According to r2SCAN+U, Sr₂BiPuO₆ (C2/m) has an energy above hull of 59 meV/atom and a density of 7.55 g/cm³.
According to r2SCAN, Rb₂KPb₂F₇ (C2/m) has an energy above hull of 68 meV/atom, a cohesive energy of 3.85 eV/atom, a density of 4.89 g/cm³ and a formation energy with spin-orbit coupling of -2.618 eV/atom.
According to r2SCAN+rVV10, RbIn₅Br₆ (C2/m) has an energy above hull of 72 meV/atom, a cohesive energy of 2.79 eV/atom and a density of 4.38 g/cm³.
According to r2SCAN+rVV10, Sr₄S₃ (R3̄m) has an energy above hull of 44 meV/atom, a cohesive energy of 4.52 eV/atom and a density of 3.39 g/cm³.
According to r2SCAN+rVV10, K₄Ba₂GeSb₄ (Cc) has an energy above hull of 10 meV/atom, a cohesive energy of 2.89 eV/atom, a density of 3.80 g/cm³ and a formation energy with spin-orbit coupling of -0.770 eV/atom.
According to r2SCAN+rVV10, CaAcPTe (R3m) has an energy above hull of 49 meV/atom, a cohesive energy of 4.81 eV/atom, a density of 5.59 g/cm³ and a formation energy with spin-orbit coupling of -1.783 eV/atom.
According to r2SCAN+rVV10, BaAg₂GeSeS₃ (Cm) has an energy above hull of 5 meV/atom, a cohesive energy of 3.97 eV/atom and a density of 5.20 g/cm³.
According to r2SCAN, Ca5MnP4 (Cm) has an energy above hull of 52 meV/atom, a cohesive energy of 3.91 eV/atom and a density of 2.56 g/cm³.
According to r2SCAN, CuF3 (Im-3) has an energy above hull of 12 meV/atom, a cohesive energy of 3.28 eV/atom and a density of 4.29 g/cm³.
At the r2SCAN level, perovskite strontium plutonate shows an energy above hull of 22 meV/atom, a cohesive energy of 6.05 eV/atom, a density of 8.04 g/cm³ and a formation energy with spin-orbit coupling of -3.372 eV/atom.
At the r2SCAN level, GdSb₂O₄I (P4/mmm) shows an energy above hull of 26 meV/atom, a cohesive energy of 4.73 eV/atom, a density of 6.96 g/cm³ and a formation energy with spin-orbit coupling of -1.996 eV/atom.
According to r2SCAN, BaSrAmHfO₆ (P1̄) has an energy above hull of 46 meV/atom, a cohesive energy of 6.28 eV/atom, a density of 8.13 g/cm³ and a formation energy with spin-orbit coupling of -3.365 eV/atom.